Simulation summary

Q: What does HSE06 + SOC give for Mg0.25Zn0.75O/ZnO, (0001) orientation, at the in-plane lattice constant of ZnO?
A: The conduction-band offset (ZnO minus Mg0.25Zn0.75O) is -0.362 eV, the theoretical Eg(Mg0.25Zn0.75O) is 3.037 eV and the theoretical Eg(ZnO) is 2.472 eV.

Q: What does HSE06 + SOC give for In0.125Al0.875As0.1875Sb0.8125/Al0.75Ga0.25As0.0625Sb0.9375, (001) orientation, at the in-plane lattice constant of GaSb?
A: The conduction-band offset (Al0.75Ga0.25As0.0625Sb0.9375 minus In0.125Al0.875As0.1875Sb0.8125) is 0.046 eV, the valence-band offset (In0.125Al0.875As0.1875Sb0.8125 minus Al0.75Ga0.25As0.0625Sb0.9375) is -0.121 eV, the theoretical Eg(In0.125Al0.875As0.1875Sb0.8125) is 1.486 eV and the theoretical Eg(Al0.75Ga0.25As0.0625Sb0.9375) is 1.411 eV.

Q: What does HSE06 + SOC give for In0.1875Ga0.8125As0.0625Sb0.9375/In0.1875Al0.8125As0.125Sb0.875, (001) orientation, at the in-plane lattice constant of GaSb?
A: The conduction-band offset (In0.1875Al0.8125As0.125Sb0.875 minus In0.1875Ga0.8125As0.0625Sb0.9375) is 0.622 eV, the valence-band offset (In0.1875Ga0.8125As0.0625Sb0.9375 minus In0.1875Al0.8125As0.125Sb0.875) is 0.406 eV, the theoretical Eg(In0.1875Ga0.8125As0.0625Sb0.9375) is 0.380 eV and the theoretical Eg(In0.1875Al0.8125As0.125Sb0.875) is 1.41 eV.

Task: estimate the HSE06 + SOC result for InAs/Al0.5625Ga0.4375As0.375Sb0.625, (001) orientation, at the in-plane lattice constant of InP.
Answer: conduction-band offset (Al0.5625Ga0.4375As0.375Sb0.625 minus InAs) 1.21 eV, valence-band offset (InAs minus Al0.5625Ga0.4375As0.375Sb0.625) -0.163 eV, theoretical Eg(InAs) 0.319 eV and theoretical Eg(Al0.5625Ga0.4375As0.375Sb0.625) 1.37 eV

Q: What does HSE06 + SOC give for In0.375Al0.4375Ga0.1875As/InAs0.25P0.75, (001) orientation, at the in-plane lattice constant of InP?
A: The conduction-band offset (InAs0.25P0.75 minus In0.375Al0.4375Ga0.1875As) is -0.274 eV, the valence-band offset (In0.375Al0.4375Ga0.1875As minus InAs0.25P0.75) is 0.092 eV, the theoretical Eg(In0.375Al0.4375Ga0.1875As) is 1.276 eV and the theoretical Eg(InAs0.25P0.75) is 1.094 eV.

Q: What does HSE06 + SOC give for Si0.75Ge0.25/Si0.90625Ge0.09375, (001) orientation, at the in-plane lattice constant of Si?
A: The conduction-band offset (Si0.90625Ge0.09375 minus Si0.75Ge0.25) is -0.0529 eV, the valence-band offset (Si0.75Ge0.25 minus Si0.90625Ge0.09375) is 0.163 eV, the theoretical Eg(Si0.75Ge0.25) is 0.935 eV and the theoretical Eg(Si0.90625Ge0.09375) is 1.05 eV.

Task: estimate the HSE06 + SOC result for ZnS0.5625Se0.4375/ZnS on Zn0.875Cd0.125S(001).
Answer: conduction-band offset (ZnS minus ZnS0.5625Se0.4375) 0.090 eV, valence-band offset (ZnS0.5625Se0.4375 minus ZnS) 0.388 eV, theoretical Eg(ZnS0.5625Se0.4375) 2.817 eV and theoretical Eg(ZnS) 3.295 eV

Q: What does a dielectric-dependent hybrid + SOC give for SrHfO3/LaLuO3, (001) orientation, at the in-plane lattice constant of LaLuO3 (remark: this method failed a lab check: barrier for electrons)?
A: The conduction-band offset (LaLuO3 minus SrHfO3) is 1.038 eV.

Task: estimate the a dielectric-dependent hybrid + SOC result for KNbO3/SrSn0.5Ti0.5O3, (001) orientation, at the in-plane lattice constant of GdScO3 (remark: this method failed a lab check: barrier for electrons).
Answer: conduction-band offset (SrSn0.5Ti0.5O3 minus KNbO3) 1.961 eV

Q: What does HSE06 + SOC give for Si0.28125Ge0.71875/Si0.5Ge0.5, (001) orientation, at the in-plane lattice constant of Ge?
A: The conduction-band offset (Si0.5Ge0.5 minus Si0.28125Ge0.71875) is -0.226 eV, the valence-band offset (Si0.28125Ge0.71875 minus Si0.5Ge0.5) is 0.119 eV, the theoretical Eg(Si0.28125Ge0.71875) is 0.774 eV and the theoretical Eg(Si0.5Ge0.5) is 0.668 eV.

Task: estimate the a dielectric-dependent hybrid + SOC result for β-Ga2O3/β-AlIn0.25Ga0.75O3, (−201) orientation, at the in-plane lattice constant of β-Ga2O3.
Answer: conduction-band offset (β-AlIn0.25Ga0.75O3 minus β-Ga2O3) 0.657 eV, theoretical Eg(β-Ga2O3) 5.05 eV and theoretical Eg(β-AlIn0.25Ga0.75O3) 5.75 eV

Q: What does HSE06 + SOC give for GaAs0.3125Sb0.6875/In0.75Ga0.25As, (110) orientation, at the in-plane lattice constant of AlAs0.375Sb0.625?
A: The conduction-band offset (In0.75Ga0.25As minus GaAs0.3125Sb0.6875) is -0.638 eV, the valence-band offset (GaAs0.3125Sb0.6875 minus In0.75Ga0.25As) is 0.485 eV, the theoretical Eg(GaAs0.3125Sb0.6875) is 0.573 eV and the theoretical Eg(In0.75Ga0.25As) is 0.421 eV.

Task: estimate the HSE06 + SOC result for AlSb/In0.125Al0.875As0.375Sb0.625 on InAs(110).
Answer: conduction-band offset (In0.125Al0.875As0.375Sb0.625 minus AlSb) -0.016 eV, valence-band offset (AlSb minus In0.125Al0.875As0.375Sb0.625) 0.169 eV, theoretical Eg(AlSb) 1.362 eV and theoretical Eg(In0.125Al0.875As0.375Sb0.625) 1.515 eV

Q: What does HSE06 + SOC give for Al0.3125Ga0.6875P/Al0.125Ga0.875As0.625P0.375, (001) orientation, at the in-plane lattice constant of GaP?
A: The conduction-band offset (Al0.125Ga0.875As0.625P0.375 minus Al0.3125Ga0.6875P) is 0.123 eV, the valence-band offset (Al0.3125Ga0.6875P minus Al0.125Ga0.875As0.625P0.375) is -0.602 eV, the theoretical Eg(Al0.3125Ga0.6875P) is 2.22 eV and the theoretical Eg(Al0.125Ga0.875As0.625P0.375) is 1.74 eV.

Q: What does HSE06 + SOC give for In0.375Al0.1875Ga0.4375As/GaAs0.875Sb0.125, (001) orientation, at the in-plane lattice constant of InP?
A: The conduction-band offset (GaAs0.875Sb0.125 minus In0.375Al0.1875Ga0.4375As) is -0.0421 eV, the valence-band offset (In0.375Al0.1875Ga0.4375As minus GaAs0.875Sb0.125) is -0.315 eV, the theoretical Eg(In0.375Al0.1875Ga0.4375As) is 0.926 eV and the theoretical Eg(GaAs0.875Sb0.125) is 0.569 eV.

Q: What does HSE06 + SOC give for In0.125Al0.875As0.5625Sb0.4375/In0.3125Al0.6875As0.5625Sb0.4375, (001) orientation, at the in-plane lattice constant of InP?
A: The conduction-band offset (In0.3125Al0.6875As0.5625Sb0.4375 minus In0.125Al0.875As0.5625Sb0.4375) is 0.012 eV, the valence-band offset (In0.125Al0.875As0.5625Sb0.4375 minus In0.3125Al0.6875As0.5625Sb0.4375) is -0.185 eV, the theoretical Eg(In0.125Al0.875As0.5625Sb0.4375) is 1.556 eV and the theoretical Eg(In0.3125Al0.6875As0.5625Sb0.4375) is 1.384 eV.

Q: What does a dielectric-dependent hybrid + SOC give for Sr0.5Ca0.5TiO3/La0.5Bi0.5Al0.5Sc0.5O3, (001) orientation, at the in-plane lattice constant of La0.5Bi0.5Al0.5Sc0.5O3 (remark: this method failed a lab check: barrier for electrons)?
A: The conduction-band offset (La0.5Bi0.5Al0.5Sc0.5O3 minus Sr0.5Ca0.5TiO3) is 0.622 eV.

Task: estimate the HSE06 + SOC result for Si0.75Ge0.25/Si0.375Ge0.625, (001) orientation, at the in-plane lattice constant of Si0.75Ge0.25.
Answer: conduction-band offset (Si0.375Ge0.625 minus Si0.75Ge0.25) 0.183 eV, valence-band offset (Si0.75Ge0.25 minus Si0.375Ge0.625) -0.389 eV, theoretical Eg(Si0.75Ge0.25) 1.02 eV and theoretical Eg(Si0.375Ge0.625) 0.814 eV

Q: What does HSE06 + SOC give for In0.9375Al0.0625As/In0.75Ga0.25As, (001) orientation, at the in-plane lattice constant of GaSb?
A: The conduction-band offset (In0.75Ga0.25As minus In0.9375Al0.0625As) is -0.079 eV, the valence-band offset (In0.9375Al0.0625As minus In0.75Ga0.25As) is -0.086 eV, the theoretical Eg(In0.9375Al0.0625As) is 0.359 eV and the theoretical Eg(In0.75Ga0.25As) is 0.194 eV.

Q: What does a dielectric-dependent hybrid + SOC give for BiScO3/Ba0.5Pb0.5TiO3 on Ba0.5Pb0.5TiO3(001) (remark: this method failed a lab check: barrier for electrons)?
A: The conduction-band offset (Ba0.5Pb0.5TiO3 minus BiScO3) is -1.090 eV.

Q: What does HSE06 + SOC give for Al0.4375Ga0.5625As0.0625Sb0.9375/AlSb, (110) orientation, at the in-plane lattice constant of GaSb?
A: The conduction-band offset (AlSb minus Al0.4375Ga0.5625As0.0625Sb0.9375) is 0.132 eV, the valence-band offset (Al0.4375Ga0.5625As0.0625Sb0.9375 minus AlSb) is 0.196 eV, the theoretical Eg(Al0.4375Ga0.5625As0.0625Sb0.9375) is 1.105 eV and the theoretical Eg(AlSb) is 1.433 eV.

Q: What does HSE06 + SOC give for Ge/Hg0.4375Zn0.5625S0.875Se0.125, (110) orientation, at the in-plane lattice constant of GaAs (remark: this method failed a lab check: barrier for electrons)?
A: The conduction-band offset (Hg0.4375Zn0.5625S0.875Se0.125 minus Ge) is -0.602 eV.

Task: estimate the HSE06 + SOC result for Al0.6875Ga0.3125As0.5P0.5/AlAs0.5P0.5 on AlAs0.8125P0.1875(001).
Answer: conduction-band offset (AlAs0.5P0.5 minus Al0.6875Ga0.3125As0.5P0.5) -0.158 eV, valence-band offset (Al0.6875Ga0.3125As0.5P0.5 minus AlAs0.5P0.5) 0.192 eV, theoretical Eg(Al0.6875Ga0.3125As0.5P0.5) 1.928 eV and theoretical Eg(AlAs0.5P0.5) 1.962 eV

Q: What does a dielectric-dependent hybrid + SOC give for β-Al0.75In0.5Ga0.75O3/β-Al0.5In0.25Ga1.25O3, (001) orientation, at the in-plane lattice constant of β-Al0.75In0.5Ga0.75O3?
A: The conduction-band offset (β-Al0.5In0.25Ga1.25O3 minus β-Al0.75In0.5Ga0.75O3) is 0.067 eV, the theoretical Eg(β-Al0.75In0.5Ga0.75O3) is 4.942 eV and the theoretical Eg(β-Al0.5In0.25Ga1.25O3) is 4.977 eV.

Q: What does HSE06 + SOC give for MgS/Zn0.125Mg0.875S, (001) orientation, at the in-plane lattice constant of GaAs?
A: The conduction-band offset (Zn0.125Mg0.875S minus MgS) is -0.110 eV, the valence-band offset (MgS minus Zn0.125Mg0.875S) is -0.173 eV, the theoretical Eg(MgS) is 4.534 eV and the theoretical Eg(Zn0.125Mg0.875S) is 4.251 eV.

Task: estimate the a dielectric-dependent hybrid + SOC result for β-Al0.5In0.25Ga1.25O3/β-Al1.5In0.5O3 on β-Al0.5In0.25Ga1.25O3(−201).
Answer: conduction-band offset (β-Al1.5In0.5O3 minus β-Al0.5In0.25Ga1.25O3) 0.739 eV, theoretical Eg(β-Al0.5In0.25Ga1.25O3) 5.127 eV and theoretical Eg(β-Al1.5In0.5O3) 6.099 eV

Q: What does a dielectric-dependent hybrid + SOC give for PbHf0.75Ti0.25O3/PbSnO3, (001) orientation, at the in-plane lattice constant of KTaO3 (remark: this method failed a lab check: barrier for electrons)?
A: The conduction-band offset (PbSnO3 minus PbHf0.75Ti0.25O3) is -0.257 eV.

Task: estimate the HSE06 + SOC result for Al0.875Ga0.125P0.9375Sb0.0625/Al0.5Ga0.5As, (001) orientation, at the in-plane lattice constant of GaAs.
Answer: conduction-band offset (Al0.5Ga0.5As minus Al0.875Ga0.125P0.9375Sb0.0625) 0.613 eV, valence-band offset (Al0.875Ga0.125P0.9375Sb0.0625 minus Al0.5Ga0.5As) -0.324 eV, theoretical Eg(Al0.875Ga0.125P0.9375Sb0.0625) 1.668 eV and theoretical Eg(Al0.5Ga0.5As) 1.956 eV

Task: estimate the HSE06 + SOC result for Al0.5625Ga0.4375Sb/Al0.0625Ga0.9375Sb, (001) orientation, at the in-plane lattice constant of AlP0.0625Sb0.9375.
Answer: conduction-band offset (Al0.0625Ga0.9375Sb minus Al0.5625Ga0.4375Sb) -0.389 eV, valence-band offset (Al0.5625Ga0.4375Sb minus Al0.0625Ga0.9375Sb) -0.225 eV, theoretical Eg(Al0.5625Ga0.4375Sb) 1.235 eV and theoretical Eg(Al0.0625Ga0.9375Sb) 0.621 eV

Q: What does HSE06 + SOC give for In0.8125Ga0.1875As/In0.4375Al0.1875Ga0.375As on InP(001)?
A: The conduction-band offset (In0.4375Al0.1875Ga0.375As minus In0.8125Ga0.1875As) is 0.323 eV, the valence-band offset (In0.8125Ga0.1875As minus In0.4375Al0.1875Ga0.375As) is 0.173 eV, the theoretical Eg(In0.8125Ga0.1875As) is 0.421 eV and the theoretical Eg(In0.4375Al0.1875Ga0.375As) is 0.918 eV.

Task: estimate the HSE06 + SOC result for In0.0625Ga0.9375As/In0.375Al0.625P, (001) orientation, at the in-plane lattice constant of In0.4375Ga0.5625P.
Answer: conduction-band offset (In0.375Al0.625P minus In0.0625Ga0.9375As) 0.103 eV, valence-band offset (In0.0625Ga0.9375As minus In0.375Al0.625P) 0.864 eV, theoretical Eg(In0.0625Ga0.9375As) 1.207 eV and theoretical Eg(In0.375Al0.625P) 2.174 eV

Task: estimate the HSE06 + SOC result for GaAs0.5P0.5/Ge, (110) orientation, at the in-plane lattice constant of Ge (remark: this method failed a lab check: barrier for electrons).
Answer: conduction-band offset (Ge minus GaAs0.5P0.5) -0.182 eV